Ag3Cd (Pm-3m, cubic) by HSE12 → calculated E_gap 0.0 eV
ordered Si0.5Ge0.5 (P21, monoclinic), uniaxially strained by -3% along [100] by GFN1-xTB (tight binding) → calculated E_gap 0.5 eV [measured: Si0.5Ge0.5 (alloy, amorphous): optical gap 1.43 eV (film, hydrogenated a-Si,Ge:H, about 50 at.% Ge, magnetron sputtered, Tauc plot)]
Y4Ga2O (I4/mmm) by hybrid DFT (HSE06) → calculated E_gap 0.0 eV
Cs2MoAs2O9 (P-1, triclinic) by DFT (r2SCAN) → calculated E_gap 3.1 eV
Ag4BeCl6 (Cc, monoclinic) by r2SCAN+rVV10 → calculated E_gap 2.2 eV
LuAl2Si2 (P-3m1, trigonal), ε_biax = -0.8% in the (0001) plane by mBEEF → calculated E_gap 0.0 eV
Cd4Sn4Se7Te (Pmm2) by SOGGA → calculated E_gap 0.0 eV
KAg2SbSe4 (I-42m, tetragonal), +1% (100) biaxial strain, out-of-plane dimension fixed by HISS → calculated E_gap 1.5 eV
TaFeN4 (P21212, orthorhombic) by OFR2 → calculated E_gap 0.0 eV
Mn7Sn (Amm2) by DFT (r2SCAN) → calculated E_gap 0.0 eV
CaAu3Al3 (P21/m, monoclinic) by DFT (r2SCAN) → calculated E_gap 0.0 eV
CaYCr2O8 (F222) by hybrid DFT (HSE06) → calculated E_gap 1.5 eV
ordered MgS0.5Se0.5 (I-42d, tetragonal), ε_biax = -2% in the (001) plane by DFT-PBEsol → calculated E_gap 2.9 eV
ScBiS3 (P-1, triclinic) by hybrid DFT (HSE06) → calculated E_gap 2.2 eV
Ca3Rh4Ge4 (I-43m, cubic) by DFT (r2SCAN) → calculated E_gap 0.0 eV
AlB2-type MnB2 (P6/mmm), +3.38% shear strain between [0001] and [11-20] by HISS → calculated E_gap 0.0 eV [measured: unstrained MnB2 (P6/mmm): band gap 0 eV (a metal, no gap)]
Ta6MoW4Ru (Imm2) by hybrid DFT (HSE06) → calculated E_gap 0.0 eV
C14H12Cl6Si2 (P-1, triclinic) by rVV10 (remark: doubtful: the cell isn't fully relaxed) → calculated E_gap 3.9 eV
HfTaNb6 (Amm2, orthorhombic) by DFT (r2SCAN) → calculated E_gap 0.0 eV
WAs4 (C2/c) by DFT (r2SCAN) → calculated E_gap 0.0 eV
BaMg5 (P6/mmm, hexagonal) by DFT (r2SCAN) → calculated E_gap 0.0 eV
TlNiInBr6 (P312) by hybrid DFT (HSE06) → calculated E_gap 3.0 eV
MgCd3Te3S (Cm, monoclinic) by hybrid DFT (HSE06) → calculated E_gap 1.9 eV
C5H9N3S (P-1, triclinic) by hybrid DFT (HSE06) → calculated E_gap 3.5 eV
K3NbBr2Cl6 (C2/m, monoclinic) by hybrid DFT (HSE06) → calculated E_gap 1.9 eV
Fe3AlGe2 (P4/mmm) by HSE12 → calculated E_gap 0.0 eV
CdGaF5 (C2/c, monoclinic) by DD-r2SCANH with spin-orbit coupling → calculated E_gap 9.7 eV
VMnGa (I4mm), -1.5% uniaxial strain along [001] by LAK → calculated E_gap 0.0 eV
MgGaAlS3Se (Cc, monoclinic) by hybrid DFT (HSE06) → calculated E_gap 2.4 eV
ordered Mg0.5Zn0.5Cl (C2/m, monoclinic) by rVV10 → calculated E_gap 1.3 eV
nickel metaphosphate (C2/c, monoclinic) by r2SCAN+U → calculated E_gap 4.7 eV
Zn2GaNO2 (Cmc21, orthorhombic) by hybrid DFT (HSE06) → calculated E_gap 2.6 eV